Simulation summary

crystal	space group	system	method	remark	γ_surf [J m-2]
L11 PtAg	-	(01-15) surface plane	r²SCAN	-	1.49
Mg2SiO4	Fd-3m	(110) surface	r²SCAN	-	1.94
ZrTiN	C2/m	(001) surface, 19.7 Å film	PET-OMat-S (machine-learned potential)	-	1.63
CeCo4B	P6/mmm	(11-20) surface	r²SCAN	-	2.07
YAu2In	P63/mmc	(11-20) surface plane, t_film = 9.4 Å	LDA	doubtful: it includes the strain energy of another functional's geometry	1.43
Ca2Ni2GaC	Immm	(100) surface, 8.0 Å film	MACE-MPA-0 (machine-learned potential)	-	1.09
CeNi4Zn	P-6m2	(10-11) surface plane	r²SCAN	-	1.73
dinickel silicide	P4/nmm	(100) surface plane, t_film = 5.1 Å	MACE-MPA-0 (machine-learned potential)	-	1.86
Y2TlPb3	Cmmm	(131) surface	r²SCAN	-	0.61
ZrRuIrAl	F-43m	(110) surface plane, t_film = 4.4 Å	LDA	doubtful: it includes the strain energy of another functional's geometry	2.38
Hf2Sb2H	C2/m	(20-1) surface plane	r²SCAN	-	0.76
B6As	R-3m	(01-12) surface	r2SCAN+rVV10	-	2.59
GaAlTe3	Cc	(110) surface plane	r²SCAN	may be polar	0.42
perovskite BaZrS3	Pnma	(100) surface	r2SCAN+rVV10	-	0.73
Mg3HfAu4	P4/mmm	(110) surface, 4.6 Å film	r2SCAN+SOC	doubtful: it includes the strain energy of another functional's geometry	1.09
alpha-molybdenum disilicide	-	(101) surface plane	PBEsol	-	2.51
Fe2Co2Ge	R-3m	(10-11) surface, ending in half a plane of Ge over Fe	r²SCAN	-	2.18
Sr2FeRuO6	P1	(01-1) surface	r²SCAN	may be polar	1.41
BeSe	P42/mnm	(100) surface, ending in Be over Se	r²SCAN	-	0.34
Y3PdZn2	P4/mmm	(110) surface plane, t_film = 9.9 Å	r2SCAN+SOC	-	1.16
PdNiAuIn2	P3m1	(11-20) surface plane, t_film = 6.6 Å	HISS	doubtful: it includes the strain energy of another functional's geometry	1.00
TaMnAl	Cmcm	(111) surface	r²SCAN	-	2.43
Pt2Ga2Al	P-3m1	(02-21) surface plane	r²SCAN	-	1.25
cadmium gallate	R3m	(11-26) surface plane	PBEsol	may be polar	0.85
Ba2P	Fd-3m	(001) surface plane, t_film = 16.4 Å	PBEsol+D3(BJ)-ATM	-	0.46
MoPd3	R-3m	(11-20) surface, 5.5 Å film	MEAM (force field)	-	1.95
rhombohedral barium bismuthate	-	(11-20) surface plane, t_film = 12.4 Å	HSEsol	doubtful: it includes the strain energy of another functional's geometry	0.59
LaRu	Cmcm	(010) surface plane	r²SCAN	-	0.65
Mg2Rh3Si	Cmmm	(110) surface	r²SCAN	-	2.00
SrAuIn	Pnma	(001) surface, ending in Sr over Au	r²SCAN	-	0.82
ordered Cd0.875Zn0.125Te	F-43m	(100) surface plane	r2SCAN+rVV10	-	0.45
ZrCoGa	P-62m	(11-20) surface plane	r²SCAN	-	2.09